First-principles data

Ho2HgO4 (holmium mercury oxide) (C2/m) (temp. 300 K) was studied in r2SCAN, where its lattice thermal conductivity along the a axis within a single 100 nm grain equals 3.6 W/(m·K), its κ_L along b in a single 100 nm grain equals 3.3 W/(m·K) and its c-axis κ_ph within one 100 nm crystallite equals 3.3 W/(m·K).
Holes in CaMgSi2O6 (calcium magnesium metasilicate) (C2/c) was studied in HSE06 + SOC (remark: The holes are so heavy that they may hop rather than move in bands, which the calculation assumes), where its S (600 K, doping 1e+18 cm⁻³) equals 836 uV/K, its S (600 K, doping 1e+19 cm⁻³) equals 637 uV/K, its S (600 K, doping 1e+20 cm⁻³) equals 439 uV/K and its S (600 K, doping 1e+21 cm⁻³) equals 243 uV/K.
CuHg2GaS4 (copper mercury gallium sulfide) (I-4) was studied in r²SCAN+rVV10, where its G equals 23 GPa and its E-modulus equals 62 GPa.
Within r2SCAN, intermetallic FePd5Cu6 (Immm) is found to have a J_s of 0.31 T and a spin polarization at the Fermi level of -44 %.
Within r²SCAN+U, Sr2La2CoFeO8 (Pm) is found to have an average Bader charge of Sr of 1.58 e, an average Bader charge of La of 2.11 e, an average Bader charge of Co of 1.52 e, an average Bader charge of Fe of 1.88 e and an average Bader charge of O of -1.35 e.
Within r2SCAN, As1 Ge2 Sc6 Te3 (C2/m) is found to have a computed band gap of 0.0 eV.
Within r2SCAN, Ta2NbSi6 (tantalum niobium silicide) (C222) (remark: metallic, and in good metals electrons carry most of the heat) is found to have an electronic contribution to the thermal conductivity at room temperature (Wiedemann–Franz law) of 24 W/(m·K), a K/G of 1.24, a longitudinal sound velocity of 7.09 km/s, a transverse wave speed c_T of 4.43 km/s, a Debye-averaged speed of sound of 4.88 km/s, a θ_D of 596 K and a minimum lattice thermal conductivity κ_min of 1.5 W/(m·K).
In4GaP3As2 (Imm2) was studied in HSE06, where its largest Ga–ligand distance in the first coordination shell equals 2.446 Å.
CdZn4Te5 (cadmium zinc telluride) (P3m1) was studied in r²SCAN+rVV10, where its crystallographic density D_x equals 5.73 g/cc, its signed distance to the hull of all other phases (positive above) equals 18 meV/atom and its E_coh equals 2.57 eV per atom.
Within rVV10, Cl (chlorine) (P21/c) (pressurized to 1.5 GPa) is found to have a min. optical phonon freq. at Γ (imag. as negative) of 80.36 cm^-1.
intermetallic Li2AuSn (F-43m) was studied in PBEsol, where its magnetic moment equals 0.0 μ_B/atom.
Within r2SCAN, BaIrGe3 (I4mm) is found to have a ħΩ_p of 3.9 eV, a square root of the mean-square Fermi velocity of 0.62 ×10⁶ m/s, a spin-summed density of states at the Fermi energy of 0.33 per eV per atom, an electron–phonon coupling constant λ of 0.39, a transport EPC parameter of 0.38 and a phonon energy at 50% of the integrated transport EPC strength λ_tr of 14 meV.